Simulation summary

r2SCAN meta-GGA gives VFeIrZn (space group F-43m) a Fe-projected spin moment magnitude from a calculation with spin-orbit coupling of 2.64 μ_B and an Ir-projected spin moment magnitude from a calculation with spin-orbit coupling of 0.18 μ_B. r2SCAN meta-GGA gives MgHfCoIr (space group F-43m) a Co-projected spin moment magnitude from a calculation with spin-orbit coupling of 1.24 μ_B. r2SCAN+rVV10 gives K2PuI4Br2 (space group C2/m) a Pu-projected spin moment magnitude from a calculation with spin-orbit coupling of 3.93 μ_B. r2SCAN+U gives Tl2SrUF8 (space group Pmmm) a U-projected spin moment magnitude from a calculation with spin-orbit coupling of 1.60 μ_B. r2SCAN+rVV10 gives K3NaNp3Se8 (space group R-3m) a Np-projected spin moment magnitude from a calculation with spin-orbit coupling of 2.88 μ_B and a net spin moment μS from a spin-orbit calculation of 2.88 μB per formula unit. r2SCAN meta-GGA predicts that Na5Np3O12 (space group P-62m) has a Np-projected spin moment magnitude from a calculation with spin-orbit coupling of 0.55 μ_B. r2SCAN+U gives FrCoFeF6 (space group Imma) a Co-projected spin moment magnitude from a calculation with spin-orbit coupling of 2.61 μ_B, a Fe-projected spin moment magnitude from a calculation with spin-orbit coupling of 4.07 μ_B and a net spin moment μS from a spin-orbit calculation of 2.00 μB per formula unit. r2SCAN meta-GGA predicts that Ba3CaPu2O9 (space group P-3m1) has a Pu-projected spin moment magnitude from a calculation with spin-orbit coupling of 2.56 μ_B. r2SCAN meta-GGA predicts that Li2Ag3PuO6 (space group C2/m) has a Pu-projected spin moment magnitude from a calculation with spin-orbit coupling of 1.12 μ_B and a net spin moment μS from a spin-orbit calculation of 0.96 μB per formula unit. r2SCAN meta-GGA gives Ni5Pt (space group P-62m) a Ni-projected spin moment magnitude from a calculation with spin-orbit coupling of 0.82 μ_B, a Pt-projected spin moment magnitude from a calculation with spin-orbit coupling of 0.38 μ_B and a net spin moment μS from a spin-orbit calculation of 4.16 μB per formula unit. r2SCAN meta-GGA gives Pb2CoPuO8 (space group P2/m) a Pu-projected spin moment magnitude from a calculation with spin-orbit coupling of 2.74 μ_B. r2SCAN meta-GGA gives Ta4W3Fe (space group Pmmm) a Fe-projected spin moment magnitude from a calculation with spin-orbit coupling of 1.60 μ_B. r2SCAN meta-GGA gives Sr2HfRuO6 (space group I4/m) a Ru-projected spin moment magnitude from a calculation with spin-orbit coupling of 1.13 μ_B and a net spin moment μS from a spin-orbit calculation of 1.99 μB per formula unit. r2SCAN+U gives Sr2CoHfO6 (space group P4/mmm) a Co-projected spin moment magnitude from a calculation with spin-orbit coupling of 2.49 μ_B and a net spin moment μS from a spin-orbit calculation of 3.00 μB per formula unit. r2SCAN meta-GGA gives CeReH9 (space group P63/mmc) a Ce-projected spin moment magnitude from a calculation with spin-orbit coupling of 1.26 μ_B and a net spin moment μS from a spin-orbit calculation of 1.86 μB per formula unit. r2SCAN+rVV10 gives Na2MnTe3 (space group C2/m) a Mn-projected spin moment magnitude from a calculation with spin-orbit coupling of 3.73 μ_B, a Te-projected spin moment magnitude from a calculation with spin-orbit coupling of 0.16 μ_B and a net spin moment μS from a spin-orbit calculation of 3.08 μB per formula unit. r2SCAN meta-GGA gives Ni5Rh6Ir (space group Cmmm) a Ni-projected spin moment magnitude from a calculation with spin-orbit coupling of 0.88 μ_B, a Rh-projected spin moment magnitude from a calculation with spin-orbit coupling of 0.56 μ_B, an Ir-projected spin moment magnitude from a calculation with spin-orbit coupling of 0.31 μ_B and a net spin moment μS from a spin-orbit calculation of 7.63 μB per formula unit. r2SCAN+U predicts that CePuCl6 (space group P-6) has a Ce-projected spin moment magnitude from a calculation with spin-orbit coupling of 0.98 μ_B, a Pu-projected spin moment magnitude from a calculation with spin-orbit coupling of 4.63 μ_B and a net spin moment μS from a spin-orbit calculation of 5.84 μB per formula unit. r2SCAN+U predicts that CaMnAmTiO6 (space group Pc) has a Mn-projected spin moment magnitude from a calculation with spin-orbit coupling of 3.26 μ_B, an Am-projected spin moment magnitude from a calculation with spin-orbit coupling of 5.18 μ_B and a net spin moment μS from a spin-orbit calculation of 1.82 μB per formula unit. r2SCAN+rVV10 predicts that Ra2VS4 (space group P21/m) has a V-projected spin moment magnitude from a calculation with spin-orbit coupling of 0.85 μ_B. r2SCAN+U gives Li2CaUF8 (space group I-4) a U-projected spin moment magnitude from a calculation with spin-orbit coupling of 1.59 μ_B and a net spin moment μS from a spin-orbit calculation of 1.88 μB per formula unit. r2SCAN meta-GGA gives GdBi3V4O16 (space group C222) a Gd-projected spin moment magnitude from a calculation with spin-orbit coupling of 6.86 μ_B and a net spin moment μS from a spin-orbit calculation of 6.97 μB per formula unit. r2SCAN+rVV10 predicts that Y3CoBi (space group P21/m) has a Co-projected spin moment magnitude from a calculation with spin-orbit coupling of 1.41 μ_B and a net spin moment μS from a spin-orbit calculation of 2.22 μB per formula unit. r2SCAN meta-GGA gives HfMnAl (space group Imma) a Mn-projected spin moment magnitude from a calculation with spin-orbit coupling of 3.25 μ_B.